## scandium indium molybdenum oxide ScInMo2O8 (P-3m1, No. 164)
r2SCAN+U results
in-plane (ab) electron effective mass: 1.0 m0
m_e*[001]: 22 m0

## Ag2Ni3F8 (C2/m)
r2SCAN+U results
electron mass 4° off the a-axis: 0.51 m0
electron effective mass perpendicular to that direction: 0.55 m0

## C10H8N2O4S (P-1, No. 2)
r2SCAN+rVV10 results
electron effective mass at 14° from [10−1]: 1.7 m0
electron effective mass at 15° from [1−10]: 4.3 m0
electron effective mass at 12° from [111]: 16 m0

## C9H12O4 (P-1, No. 2)
r2SCAN+rVV10 results
electron effective mass at 5° from the c axis: 2.2 m0
m_e* at 18° from the (100) plane normal: 7.3 m0
electron effective mass at 24° from [110]: 24 m0

## cerium plutonium tantalum nitride Ce2PuTaN6 (P2_1/c, No. 14)
r²SCAN results
electron mass 8° off the a-axis: 7.5 m0
electron effective mass along [010]: 10 m0
m_e* at 8° from the ab-plane normal: 23 m0

## CrGeSe3 (R-3)
r2SCAN+rVV10 results
in-plane (ab) electron effective mass: 0.46 m0
m_e*[001]: 0.91 m0

## BaSiF (R-3m, No. 166)
r²SCAN results
in-plane (ab) electron effective mass: 0.24 m0
m_e*[001]: 2.0 m0

## potassium strontium chromium chloride KSrCrCl6 (P-31c, No. 163)
r2SCAN+U+rVV10 results
in-plane (ab) electron effective mass: 33 m0
m_e*[001]: 35 m0

## barium manganese hafnium selenide Ba2MnHfSe5 (Cmc2_1, No. 36)
r2SCAN+rVV10 results
electron effective mass along [100]: 0.22 m0
m_e*[001]: 0.96 m0
electron effective mass along [010]: 3.3 m0

## lanthanum neptunium nitride LaNpN3 (Pnma, No. 62)
r²SCAN results
m_e*[001]: 1.1 m0
electron effective mass along [100]: 1.3 m0
electron effective mass along [010]: 1.3 m0

## silver plutonium sulfide AgPuS2 (P2_1/m, No. 11)
r²SCAN results
electron effective mass along [010]: 6.4 m0
electron effective mass at 14° from the c axis: 6.5 m0
m_e* at 14° from the (100) plane normal: 21 m0

## CH6O8P2Pu (P2_1/c, No. 14)
r2SCAN+rVV10 results
electron effective mass at 10° from the c axis: 28 m0